Simulation summary

With r²SCAN, we obtain for LiAsO₃ (lithium metaarsenate) (No. 15) an elastic constant (C11) of 95.0 GPa, an elastic constant (C12) of 21.8 GPa, an elastic constant (C13) of 31.1 GPa, an elastic constant (C22) of 73.5 GPa, an elastic constant (C23) of 49.5 GPa and an elastic constant (C33) of 148 GPa.